- FeZrSb [P6₃mc, hexagonal]: PBEsol+DMFT Sommerfeld parameter γ 17.352 mJ/(mol K²)
- Ti4ZrN4 [I4/m]: PBEsol+DMFT Sommerfeld parameter γ 10.485 mJ/(mol K²)